First-principles data

We ran HSE06 + spin-orbit coupling on monoclinic BiTeSe3 [P21/m] and found that its σ/τ in the direction of maximum conductivity at zero doping and T = 300 K is 180 ×10¹⁸ per Ω m s, its σ/τ in the direction of maximum conductivity at zero doping and T = 600 K is 190 ×10¹⁸ per Ω m s, its σ/τ in the direction of maximum conductivity at zero doping and T = 900 K is 190 ×10¹⁸ per Ω m s, its intrinsic conductivity per relaxation time σ/τ at 300 K along the second most conductive axis is 55 ×10¹⁸ per Ω m s, its intrinsic conductivity per relaxation time σ/τ at 600 K along the second most conductive axis is 54 ×10¹⁸ per Ω m s and its intrinsic conductivity per relaxation time σ/τ at 900 K along the second most conductive axis is 53 ×10¹⁸ per Ω m s.
We ran HSE06 + spin-orbit coupling on monoclinic CaZnAs [C2/m] and found that its intrinsic conductivity per unit relaxation time (σ/τ) at T = 600 K is 0.0034 ×10¹⁸ per Ω m s and its intrinsic conductivity per unit relaxation time (σ/τ) at T = 900 K is 0.075 ×10¹⁸ per Ω m s.
When TmAgTe2 [P-421m] is calculated with r2SCAN + spin-orbit coupling (remark: The undoped crystal's own electrons and holes change the coefficient by 10 μV/K or more up to 10¹⁸ per cm³ at 900 K, and the second set's often at heavier doping and lower temperature too. Those values hang on the gap, and on giving electrons and holes the same relaxation time. r2SCAN usually makes a gap too narrow. In the DFT code and without spin-orbit coupling, HSE06 gives these bands a gap of 1.40 eV), the intrinsic conductivity per unit relaxation time (σ/τ) at T = 600 K is 0.00029 ×10¹⁸ per Ω m s and the intrinsic conductivity per unit relaxation time (σ/τ) at T = 900 K is 0.015 ×10¹⁸ per Ω m s.
We ran HSE06 + spin-orbit coupling on tetragonal ordered Sn0.25Ge0.5Si0.25 [I-42d] and found that its intrinsic a-axis conductivity per unit relaxation time (σa/τ) at T = 600 K is 0.0012 ×10¹⁸ per Ω m s, its intrinsic a-axis conductivity per unit relaxation time (σa/τ) at T = 900 K is 0.047 ×10¹⁸ per Ω m s, its σc/τ (undoped, 600 K) is 0.00087 ×10¹⁸ per Ω m s and its σc/τ (undoped, 900 K) is 0.037 ×10¹⁸ per Ω m s.
When orthorhombic RbCu2TaTe4 [Ama2] is calculated with HSE06 + spin-orbit coupling, the intrinsic a-axis conductivity per unit relaxation time (σa/τ) at T = 900 K is 0.00034 ×10¹⁸ per Ω m s, the ratio of b-axis electrical conductivity to relaxation time at 900 K without doping is 0.00012 ×10¹⁸ per Ω m s and the σc/τ (undoped, 900 K) is 0.00026 ×10¹⁸ per Ω m s.
We ran HSE06 + spin-orbit coupling on monoclinic Ag2ZnIn2S5 [Cm] and found that its σ/τ in the direction of maximum conductivity at zero doping and T = 900 K is 0.0034 ×10¹⁸ per Ω m s, its intrinsic conductivity per relaxation time σ/τ at 900 K along the second most conductive axis is 0.0023 ×10¹⁸ per Ω m s and its undoped electrical conductivity over relaxation time along the third principal axis at 900 K is 0.0021 ×10¹⁸ per Ω m s.
When Ba2Zn2O2TeSe [P3m1] is calculated with HSE06 + spin-orbit coupling, the intrinsic a-axis conductivity per unit relaxation time (σa/τ) at T = 900 K is 0.00024 ×10¹⁸ per Ω m s and the σc/τ (undoped, 900 K) is 1.2e-05 ×10¹⁸ per Ω m s.
When La2MgZnS5 [Cmc21] is calculated with r2SCAN + spin-orbit coupling, the intrinsic conductivity per unit relaxation time (σ/τ) at T = 900 K is 0.00035 ×10¹⁸ per Ω m s.
We ran HSE06 + spin-orbit coupling on monoclinic K3BaCu7S6 [C2/m] and found that its σ/τ in the direction of maximum conductivity at zero doping and T = 600 K is 0.00024 ×10¹⁸ per Ω m s, its σ/τ in the direction of maximum conductivity at zero doping and T = 900 K is 0.015 ×10¹⁸ per Ω m s, its intrinsic conductivity per relaxation time σ/τ at 600 K along the second most conductive axis is 0.00023 ×10¹⁸ per Ω m s, its intrinsic conductivity per relaxation time σ/τ at 900 K along the second most conductive axis is 0.015 ×10¹⁸ per Ω m s, its undoped electrical conductivity over relaxation time along the third principal axis at 600 K is 1.4e-05 ×10¹⁸ per Ω m s and its undoped electrical conductivity over relaxation time along the third principal axis at 900 K is 0.00084 ×10¹⁸ per Ω m s.
When Zn5Se4S [P3m1] is calculated with r2SCAN + spin-orbit coupling, the intrinsic conductivity per unit relaxation time (σ/τ) at T = 900 K is 4.3e-05 ×10¹⁸ per Ω m s.
When tetragonal Cu2MoSe4 [I-42m] is calculated with r2SCAN + spin-orbit coupling (remark: The undoped crystal's own electrons and holes change the coefficient by 10 μV/K or more up to 10¹⁸ per cm³ at 900 K, and the second set's often at heavier doping and lower temperature too. Those values hang on the gap, and on giving electrons and holes the same relaxation time. r2SCAN usually makes a gap too narrow. HSE06 gives these bands a gap of 1.51 eV), the intrinsic a-axis conductivity per unit relaxation time (σa/τ) at T = 600 K is 0.00076 ×10¹⁸ per Ω m s, the intrinsic a-axis conductivity per unit relaxation time (σa/τ) at T = 900 K is 0.037 ×10¹⁸ per Ω m s, the σc/τ (undoped, 600 K) is 0.00029 ×10¹⁸ per Ω m s and the σc/τ (undoped, 900 K) is 0.014 ×10¹⁸ per Ω m s.
When GeAs2 [Pbam] is calculated with HSE06 + spin-orbit coupling, the intrinsic conductivity per unit relaxation time (σ/τ) at T = 600 K is 3.9e-05 ×10¹⁸ per Ω m s and the intrinsic conductivity per unit relaxation time (σ/τ) at T = 900 K is 0.0044 ×10¹⁸ per Ω m s.
When rhombohedral Bi2SnSe4 [R-3m] is calculated with HSE06 + spin-orbit coupling, the intrinsic a-axis conductivity per unit relaxation time (σa/τ) at T = 300 K is 0.028 ×10¹⁸ per Ω m s, the intrinsic a-axis conductivity per unit relaxation time (σa/τ) at T = 600 K is 0.72 ×10¹⁸ per Ω m s, the intrinsic a-axis conductivity per unit relaxation time (σa/τ) at T = 900 K is 2.6 ×10¹⁸ per Ω m s, the σc/τ (undoped, 300 K) is 0.015 ×10¹⁸ per Ω m s, the σc/τ (undoped, 600 K) is 0.36 ×10¹⁸ per Ω m s and the σc/τ (undoped, 900 K) is 1.2 ×10¹⁸ per Ω m s.
When rhombohedral CdGaSbTe [R3m] is calculated with r2SCAN + spin-orbit coupling (remark: The undoped crystal's own electrons and holes change the coefficient by 10 μV/K or more up to 10¹⁸ per cm³ at 300 K, up to 10¹⁹ at 600 K and up to 10¹⁹ at 900 K, and the second set's often at heavier doping and lower temperature too. Those values, of which some even have their sign reversed, hang on the gap, and on giving electrons and holes the same relaxation time. r2SCAN usually makes a gap too narrow. HSE06 gives these bands a gap of 0.41 eV), the intrinsic conductivity per unit relaxation time (σ/τ) at T = 300 K is 0.065 ×10¹⁸ per Ω m s, the intrinsic conductivity per unit relaxation time (σ/τ) at T = 600 K is 0.47 ×10¹⁸ per Ω m s and the intrinsic conductivity per unit relaxation time (σ/τ) at T = 900 K is 1.2 ×10¹⁸ per Ω m s.
We ran r2SCAN + spin-orbit coupling on tetragonal ordered Cd0.5Zn0.5Se [P-4m2] and found that its intrinsic a-axis conductivity per unit relaxation time (σa/τ) at T = 900 K is 0.0023 ×10¹⁸ per Ω m s and its σc/τ (undoped, 900 K) is 0.0021 ×10¹⁸ per Ω m s.
When tetragonal Ca4In2N [I41/amd] is calculated with HSE06 + spin-orbit coupling, the intrinsic conductivity per unit relaxation time (σ/τ) at T = 300 K is 160 ×10¹⁸ per Ω m s, the intrinsic conductivity per unit relaxation time (σ/τ) at T = 600 K is 160 ×10¹⁸ per Ω m s and the intrinsic conductivity per unit relaxation time (σ/τ) at T = 900 K is 150 ×10¹⁸ per Ω m s.
When tetragonal Ca2MgSbN [P4/mmm] is calculated with r2SCAN + spin-orbit coupling (remark: The undoped crystal's own electrons and holes change the coefficient by 10 μV/K or more up to 10¹⁹ per cm³ at 300 K, up to 10¹⁹ at 600 K and up to 10²⁰ at 900 K, and the second set's often at heavier doping and lower temperature too. Those values hang on the gap, and on giving electrons and holes the same relaxation time. r2SCAN usually makes a gap too narrow. HSE06 gives these bands a gap of 0.05 eV), the intrinsic conductivity per unit relaxation time (σ/τ) at T = 300 K is 0.80 ×10¹⁸ per Ω m s, the intrinsic conductivity per unit relaxation time (σ/τ) at T = 600 K is 2.6 ×10¹⁸ per Ω m s and the intrinsic conductivity per unit relaxation time (σ/τ) at T = 900 K is 4.6 ×10¹⁸ per Ω m s.
When tetragonal Ga2SnTe [I-42d] is calculated with r2SCAN + spin-orbit coupling (remark: The undoped crystal's own electrons and holes change the coefficient by 10 μV/K or more up to 10¹⁹ per cm³ at 600 K and up to 10¹⁹ at 900 K, and the second set's often at heavier doping and lower temperature too. Those values, of which some even have their sign reversed, hang on the gap, and on giving electrons and holes the same relaxation time. r2SCAN usually makes a gap too narrow. HSE06 gives these bands a gap of 0.56 eV), the intrinsic a-axis conductivity per unit relaxation time (σa/τ) at T = 300 K is 0.014 ×10¹⁸ per Ω m s, the intrinsic a-axis conductivity per unit relaxation time (σa/τ) at T = 600 K is 0.24 ×10¹⁸ per Ω m s, the intrinsic a-axis conductivity per unit relaxation time (σa/τ) at T = 900 K is 0.86 ×10¹⁸ per Ω m s, the σc/τ (undoped, 300 K) is 0.015 ×10¹⁸ per Ω m s, the σc/τ (undoped, 600 K) is 0.26 ×10¹⁸ per Ω m s and the σc/τ (undoped, 900 K) is 0.93 ×10¹⁸ per Ω m s.
We ran HSE06 + spin-orbit coupling on monoclinic In2TeSe2 [C2/m] and found that its intrinsic conductivity per unit relaxation time (σ/τ) at T = 600 K is 0.0010 ×10¹⁸ per Ω m s and its intrinsic conductivity per unit relaxation time (σ/τ) at T = 900 K is 0.035 ×10¹⁸ per Ω m s.
When YPS [Pnma] is calculated with HSE06 + spin-orbit coupling, the intrinsic conductivity per unit relaxation time (σ/τ) at T = 600 K is 0.0028 ×10¹⁸ per Ω m s and the intrinsic conductivity per unit relaxation time (σ/τ) at T = 900 K is 0.084 ×10¹⁸ per Ω m s.
When cubic ordered In0.875Al0.125P [F-43m] is calculated with r2SCAN + spin-orbit coupling, the intrinsic conductivity per unit relaxation time (σ/τ) at T = 900 K is 0.0013 ×10¹⁸ per Ω m s.
We ran HSE06 + spin-orbit coupling on trigonal ordered W0.75Mo0.25Se1.5S0.5 [P3m1] and found that its intrinsic conductivity per unit relaxation time (σ/τ) at T = 600 K is 0.0029 ×10¹⁸ per Ω m s and its intrinsic conductivity per unit relaxation time (σ/τ) at T = 900 K is 0.058 ×10¹⁸ per Ω m s.
We ran HSE06 + spin-orbit coupling on orthorhombic AgInTe2 [Pna21] and found that its intrinsic conductivity per unit relaxation time (σ/τ) at T = 600 K is 0.00071 ×10¹⁸ per Ω m s and its intrinsic conductivity per unit relaxation time (σ/τ) at T = 900 K is 0.020 ×10¹⁸ per Ω m s.
When Ca3Rh8B6 [Fmmm] is calculated with r2SCAN + spin-orbit coupling (remark: The undoped crystal's own electrons and holes change the coefficient by 10 μV/K or more up to 10²¹ per cm³ at 300 K, up to 10²¹ at 600 K and up to 10²¹ at 900 K, and the second set's often at heavier doping and lower temperature too. Those values, of which some even have their sign reversed, hang on the overlap, and on giving electrons and holes the same relaxation time. r2SCAN can close a real gap), the σc/τ (undoped, 300 K) is 210 ×10¹⁸ per Ω m s, the σc/τ (undoped, 600 K) is 210 ×10¹⁸ per Ω m s and the σc/τ (undoped, 900 K) is 200 ×10¹⁸ per Ω m s.